Calculated properties

As2GeRb2Se6 (P-3, No. 147) | r²SCAN+rVV10 | energy above the convex hull: 43 meV per atom | atomization energy per atom: 3.14 eV atom⁻¹ | mass density: 4.57 g cm⁻³
BiLa3O7 (Cmcm, No. 63) | r²SCAN | energy above the convex hull: 0.0 meV per atom | atomization energy per atom: 6.02 eV atom⁻¹ | mass density: 6.96 g cm⁻³ | formation energy with SOC: -2.887 eV atom⁻¹
CaNaO6TaTi (Pc, No. 7) | r²SCAN | energy above the convex hull: 12 meV per atom | atomization energy per atom: 6.45 eV atom⁻¹ | mass density: 5.64 g cm⁻³ | formation energy with SOC: -3.160 eV atom⁻¹
BaGe2F6 (C2/c) | r²SCAN | energy above the convex hull: 60 meV per atom | atomization energy per atom: 4.61 eV atom⁻¹ | mass density: 4.12 g cm⁻³
AsFrH2O4 (Fdd2, No. 43) | r²SCAN | energy above the convex hull: 0.0 meV per atom | mass density: 4.52 g cm⁻³ | formation energy with SOC: -1.447 eV atom⁻¹
Cl6Na2RbSb (R3, No. 146) | r²SCAN+rVV10 | energy above the convex hull: 42 meV per atom | atomization energy per atom: 3.12 eV atom⁻¹ | mass density: 2.74 g cm⁻³ | formation energy with SOC: -1.735 eV atom⁻¹
Li4BiMnO6 (C2) | r²SCAN+U | energy above the convex hull: 88 meV per atom | mass density: 5.47 g cm⁻³ | formation energy with SOC: -1.836 eV atom⁻¹
Ba5O11Ru2 (C2/c, No. 15) | r²SCAN | energy above the convex hull: 0.0 meV per atom | atomization energy per atom: 5.27 eV atom⁻¹ | mass density: 6.34 g cm⁻³
alpha-Ge4O9Pb | r²SCAN | energy above the convex hull: 23 meV per atom | atomization energy per atom: 4.87 eV atom⁻¹ | mass density: 5.93 g cm⁻³ | formation energy with SOC: -1.706 eV atom⁻¹ [experiment: Ge4O9Pb (otjisumeite): density 5.77 g/cm³ (single crystal, calculated from X-ray cell)]
La2MnO7Sb (Imma, No. 74) | r²SCAN+U | energy above the convex hull: 28 meV per atom | mass density: 6.34 g cm⁻³ | formation energy with SOC: -2.800 eV atom⁻¹
CaO7V5 (P21/m, No. 11) | r²SCAN+U | energy above the convex hull: 17 meV per atom | mass density: 4.99 g cm⁻³
C2KN7O2 (P21/c, No. 14) | r²SCAN | energy above the convex hull: 602 meV per atom | atomization energy per atom: 4.58 eV atom⁻¹ | mass density: 1.90 g cm⁻³